First-principles data

formula  symmetry  system  functional  result
BaTeS<sub>3</sub> (011)  Pnma  top layer half a layer of Te, then S  r2SCAN+rVV10  Te surface-atom displacement along the outward normal, referenced to the slab center -0.20 Å
wurtzite CdTe (10-10)  P6<sub>3</sub>mc  top layer CdTe, then CdTe  r2SCAN+rVV10  Cd surface-atom displacement along the outward normal, referenced to the slab center -0.71 Å; Te surface-atom displacement along the outward normal, referenced to the slab center 0.25 Å
ZrGe<sub>2</sub> (001)  Cmcm  top layer half a layer of ZrGe<sub>2</sub>, then ZrGe<sub>2</sub>  r2SCAN meta-GGA  Zr surface-atom displacement along the outward normal, referenced to the slab center -0.19 Å
In<sub>2</sub>Te<sub>5</sub>(II)  -  (001) surface, top layer Te, then Te and In  r2SCAN+rVV10  Te surface-atom displacement along the outward normal, referenced to the slab center -0.03 Å
Na<sub>2</sub>VO(P<sub>2</sub>O<sub>7</sub>)  P2<sub>1</sub>/c  (100) surface, top layer O (out of NaO), then Na (out of NaO) and OP  r2SCAN+U  O surface-atom displacement along the outward normal, referenced to the slab center 0.02 Å
Sr3CaIrO6  R-3c  (11-20) surface, ending in 2 Sr over 2 O  r2SCAN meta-GGA  Sr surface-atom displacement along the outward normal, referenced to the slab center -0.24 Å
SrAu<sub>3</sub>In<sub>3</sub> (001)  Pmmn  top layer Au, then 2 In  r2SCAN meta-GGA  Au surface-atom displacement along the outward normal, referenced to the slab center -0.24 Å
Ba<sub>2</sub>InAlSe<sub>5</sub> (010)  Cmc2<sub>1</sub>  top layer In, then Se  r2SCAN+rVV10  In surface-atom displacement along the outward normal, referenced to the slab center -0.76 Å